DFT results

We ran r2SCAN+U on Sr$_{2}$VO$_{4}$(100) surface (No. 33) (O-terminated, with Sr, SrO, SrO, VO, O, O, VO, SrO, SrO, Sr, O and SrO$_{2}$ beneath, from the bulk band edges) (remark: The ionisation energy lies outside the usual range, so it may be wrong) and found that its surface EA is 0.6 eV.

When a 2D sheet of ordered NiTe$_{0.5}$Se$_{1.5}$ (No. 166) (1 layer thick) is calculated with r2SCAN+rVV10, the cleavage energy E$_{cl}$ is 0.4 J/m^2.